DFT results

Task: estimate the r²SCAN result for crystalline IrZn on amorphous HfO2 with 7 O/nm² between them (remark: a learned potential made the glass).
Answer: work function Φ of the detached electrode 5.100 eV and unrelaxed work of adhesion 2.758 J/m²

Q: What does r²SCAN give for the IrPb/amorphous Al$_{2}$O$_{3}$ interface (remark: a learned potential made the glass)?
A: The work function Φ of the detached electrode is 3.899 eV and the unrelaxed work of adhesion is 0.245 J/m².

Task: estimate the r²SCAN result for the largely disordered Lu$_{3}$Ta/amorphous HfO$_{2}$ interface, with 2 interfacial O atoms per nm² (remark: a learned potential made the glass).
Answer: work function Φ of the detached electrode 3.306 eV and unrelaxed work of adhesion 4.559 J/m²

Task: estimate the r²SCAN result for the crystalline WZr/amorphous HfO$_{2}$ interface (remark: a learned potential made the glass).
Answer: work function Φ of the detached electrode 3.469 eV and unrelaxed work of adhesion 3.143 J/m²

Task: estimate the r²SCAN result for the Nb$_{3}$Hf/amorphous ZrO$_{2}$ interface (remark: a learned potential made the glass).
Answer: work function Φ of the detached electrode 3.74 eV and unrelaxed work of adhesion 3.58 J/m²

Task: estimate the r²SCAN result for the Mg$_{3}$Pt/amorphous ZrO$_{2}$ interface (remark: a learned potential made the glass).
Answer: work function Φ of the detached electrode 3.36 eV

Q: What does r²SCAN give for the crystalline PdW/amorphous ZrO$_{2}$ interface, with 2 interfacial O atoms per nm² (remark: a learned potential made the glass)?
A: The work function Φ of the detached electrode is 5.266 eV and the unrelaxed work of adhesion is 2.796 J/m².

Task: estimate the r²SCAN result for the Mo$_{3}$Sc/amorphous ZrO$_{2}$ interface (remark: a learned potential made the glass).
Answer: work function Φ of the detached electrode 3.289 eV and unrelaxed work of adhesion 3.714 J/m²

Task: estimate the r²SCAN result for crystalline Ru3Ir on amorphous ZrO2 with 7 O/nm² between them (remark: a learned potential made the glass).
Answer: work function Φ of the detached electrode 6.235 eV and unrelaxed work of adhesion 1.613 J/m²

Task: estimate the r²SCAN result for the MoW/amorphous HfSiO$_{4}$ interface (remark: a learned potential made the glass).
Answer: work function Φ of the detached electrode 3.97 eV and unrelaxed work of adhesion 1.78 J/m²